Computed values

2D heterostructure phosphorene/CdI2 by r2SCAN+rVV10 with HSE06 band edges => CBM of phosphorene relative to CdI2 -0.285 eV
2D heterostructure PtSTe/Mo0.75W0.25Se2 by r2SCAN+rVV10 with HSE06 band edges => CBM of PtSTe relative to Mo0.75W0.25Se2 -0.061 eV
2D heterostructure SrFI/GeH by r2SCAN+rVV10 with HSE06 band edges => CBM of SrFI relative to GeH 1.40 eV
HfSe3 on ZrSSe by r2SCAN+rVV10 with HSE06 band edges => CBM of HfSe3 relative to ZrSSe 0.274 eV
2D heterostructure Mo0.25W0.75Te2/PtSe2 by r2SCAN+rVV10 with HSE06 band edges => CBM of Mo0.25W0.75Te2 relative to PtSe2 0.355 eV
BN on ZnPS3 by r2SCAN+rVV10 with HSE06 band edges => CBM of BN relative to ZnPS3 2.27 eV
SiH on InSe by r2SCAN+rVV10 with HSE06 band edges => CBM of SiH relative to InSe 1.44 eV
2D heterostructure SnS2/PtTe2 by r2SCAN+rVV10 with HSE06 band edges (remark: unreliable, as it has next to no gap) => CBM of SnS2 relative to PtTe2 -0.883 eV
2D heterostructure antimonene/MoSi2N4 by r2SCAN+rVV10 with HSE06 band edges => CBM of antimonene relative to MoSi2N4 0.223 eV
2D heterostructure WSeS/PtSSe by r2SCAN+rVV10 with HSE06 band edges => CBM of WSeS relative to PtSSe -0.0868 eV
2D heterostructure HfNCl/TeO2 by r2SCAN+rVV10 with HSE06 band edges => CBM of HfNCl relative to TeO2 -1.157 eV
2D heterostructure WSeTe/HfSe2 by r2SCAN+rVV10 with HSE06 band edges (remark: unreliable, as it has next to no gap) => CBM of WSeTe relative to HfSe2 1.385 eV